According to r2SCAN, the manganese sulfide Mn$_{5}$S$_{8}$ (P-3m1) has a density of 3.59 g/cc, an energy relative to competing phases of 38 meV/atom, a crystal binding energy relative to isolated atoms of 3.91 eV atom⁻¹ and a total DOS at the Fermi energy of 0.32 per eV per atom.
According to r2SCAN, Ni2HfSb (P63/mmc) has a ħω_p (r²SCAN) of 3.39 eV, a ρ(300 K) for 8 nm × 8 nm wire from r2SCAN of 53.0 μΩ-cm, a phonon contribution to the resistivity at 77 K (Ziman formula, r2SCAN meta-GGA) of 8.39 μΩ-cm, a temperature coefficient of the phonon-limited resistivity at 300 K in r2SCAN of 0.35 % per K, an electron transport lifetime τ$_{tr}$ at 300 K (Drude model, r2SCAN) of 8.9 fs and a maximum-to-minimum directional resistivity ratio of 3.05.
At the HSE06 level, KLiSe3 (Cmc21) shows a computed VBM–CBM gap of 0.64 eV.
According to PBEsol, the hafnium vanadium tungsten carbide HfVWC$_{2}$ (R3m) has a V/N of 11.8 Å³ per atom.
At the r2SCAN+rVV10 level, Cs2SeF6 (P-3m1) shows a net magnetic moment μ of 0.00 μ_B/atom.
According to r2SCAN, the calcium tin antimonide Ca$_{2}$Sn$_{5}$Sb (P4/mmm) has a formation energy of -0.37 eV atom⁻¹.
According to r2SCAN+rVV10, rhombohedral Sb2Te3 (R-3m) has a density of 6.33 g/cc, an energy relative to competing phases of -36 meV/atom and a crystal binding energy relative to isolated atoms of 2.75 eV atom⁻¹. In the lab, it shows a density of 6.44 g/cm³ (298 K) and a cohesive energy of 2.53 eV per atom (heats of formation).
At the PBEsol, quasi-harmonic to first order level, the thorium silicide Th$_{3}$Si$_{2}$ (P4/mbm) shows a PBEsol coefficient of linear thermal expansion (CLTE) at 300 K, averaged over the three axes of 7.4 ppm/°C, an average linear thermal expansion coefficient from 300 to 1000 K calculated with PBEsol of 8.0 ppm/°C and a Grüneisen γ (PBEsol, 300 K) of 1.34.